Calculated properties

crystal	method	unit cell volume (Z = 1) [Å³]
B2 ZnO	r2SCAN meta-GGA	18.65